{"formula": "ZrYSb", "sg": "I4/mmm", "xc": "DFT (r2SCAN)", "remark": "the magnetic order is undecided", "magnetic moment per atom [μ_B/atom]": 0.13}
{"formula": "Al4Ni2Li", "sg": "R-3m", "xc": "DFT (r2SCAN)", "magnetic moment per atom [μ_B/atom]": 0.00}
{"formula": "BiPd6Ca", "sg": "Fm-3m", "xc": "DFT (r2SCAN)", "magnetic moment per atom [μ_B/atom]": 0.00}
{"formula": "Cs2PtF6", "sg": "P-3m1", "xc": "DFT (r2SCAN)", "magnetic moment per atom [μ_B/atom]": 0.00}
{"formula": "FeIrCl6", "sg": "Fdd2", "xc": "r2SCAN+U+rVV10", "magnetic moment per atom [μ_B/atom]": 0.00}
{"formula": "Os5Ta2LiB2", "sg": "P4/mbm", "xc": "DFT (PBE)", "magnetic moment per atom [μ_B/atom]": 0.00}
{"formula": "Zn3O2S", "sg": "Cmc21", "xc": "hybrid DFT (HSE06)", "magnetic moment per atom [μ_B/atom]": 0.00}
{"formula": "Li3CaCu2", "sg": "Cmmm", "xc": "DFT (r2SCAN)", "magnetic moment per atom [μ_B/atom]": 0.00}
{"formula": "BiOF", "sg": "Pnma", "xc": "r2SCAN+rVV10", "magnetic moment per atom [μ_B/atom]": 0.00}
{"formula": "CaBe2GeSi", "sg": "I4mm", "xc": "DFT (PBE)", "magnetic moment per atom [μ_B/atom]": 0.00}
{"formula": "PbAg2GeS4", "sg": "Pmn21", "xc": "DFT (r2SCAN)", "magnetic moment per atom [μ_B/atom]": 0.00}
{"formula": "Th2CsS6", "sg": "Immm", "xc": "r2SCAN+rVV10", "magnetic moment per atom [μ_B/atom]": 0.00}